DFT results

r²SCAN gives RhYBa3O6 (space group R-3c, rhombohedral) an average Bader volume of Ba of 22.9 Å^3, an average Bader volume of Y of 13.0 Å^3, an average Bader volume of Rh of 11.9 Å^3 and an average Bader volume of O of 13.9 Å^3. DFT-LDA predicts that Sn2GeSi (space group P-6m2) (remark: doubtful: it includes the strain energy of another functional's geometry) has an enthalpy of formation of 0.08 eV per atom. r²SCAN predicts that Tl6Si2O7 (space group P-3, trigonal) has a ΔE(VB1–VB2) of 0.37 eV. HSE predicts that C6H4CuN4O2 (space group P2_1/c, monoclinic) has a calculated band gap of 3.20 eV. r²SCAN predicts that LaPdGa3 (space group I-4m2) has an absorptive part of the interband relative permittivity at 3 eV of 11 and an absorptive part of the interband relative permittivity at 5 eV of 8.7. HSE06 with spin–orbit coupling predicts that Ga2CaAs2 (space group P6_3/mmc, hexagonal) has an undoped electrical conductivity over relaxation time at 300 K of 0.00017 ×10¹⁸ per Ω m s, an undoped electrical conductivity over relaxation time at 600 K of 0.042 ×10¹⁸ per Ω m s and an undoped electrical conductivity over relaxation time at 900 K of 0.35 ×10¹⁸ per Ω m s. r2SCAN-L predicts that TaIr (space group I41/amd) has an electronic DOS in a window of about ±0.2 eV centered on the Fermi energy of 0.566 states/eV per atom and an average band velocity magnitude at E_F of 4.649 10⁵ m/s. r²SCAN gives HfSc3C2 (space group R-3m, rhombohedral) a G-modulus of 64 GPa and a modulus of elasticity in tension of 159 GPa. r2SCAN+rVV10 predicts that NpSr4N4 (space group C2/m, monoclinic) has an effective mass of electrons in the layer plane of 0.68 m_e, a DOS effective mass m_d* of the conduction band of 1.5 m_e, a N_C (300 K) of 4.7e+19 cm⁻³, an energy separation to the next conduction band of the same spin of 0.17 eV, a hole effective mass m_p* of 0.96 m_e and a hole effective mass parallel to the layers of 0.72 m_e. r²SCAN predicts that LiNbWO6 (space group P-421m) has a highest linear electro-optical (Pockels) coefficient of 56.4 pm/V, a largest EO figure of merit n³r of 586 pm/V and a maximum n³r/ε with ε along the applied field of 4.45 pm/V. r²SCAN predicts that NdP3O9 (space group C2221) (remark: 4f levels left out) has a first-order pressure coefficient of the electronic gap of 44.4 meV/GPa, a calculated volumetric deformation potential of the energy gap of -3.30 eV, a calculated volume deformation potential of the minimum direct band gap of -3.28 eV and a bulk modulus of 74.3 GPa. r2SCAN+rVV10 predicts that P4/nmm ThOSe(001) on R3m ZrCl2(0001) has a work of separation of 0.25 J/m², a shortest interatomic distance across the interface of 3.60 Å and an interface dipole potential of 0.66 eV. r²SCAN predicts that CaLa2S2F4 (space group I4/mmm) has a specific heat capacity at constant volume c_V (T = 298 K) of 0.445 J/(g K). SG4 gives ordered In0.5Al0.5As0.5Sb0.5 (100) (space group Pmn2_1, orthorhombic) (6.5 Å thick) an E_vac − E_VBM of 5.06 eV. HSE predicts that the (110) surface of Ca3Al2As4 (space group C2/c) (ending in Ca over As, from the bulk band edges) has a conduction band minimum below the vacuum level of 1.92 eV. r²SCAN predicts that Ni5MgAs2 (space group Immm, orthorhombic) has a G-modulus of 49.8 GPa, a modulus of elasticity in tension of 134 GPa, a Poisson's ratio ν of 0.35, a mass density of 7.37 g cm⁻³, a bulk modulus of 145 GPa and an elastic anisotropy (universal index) of 0.59.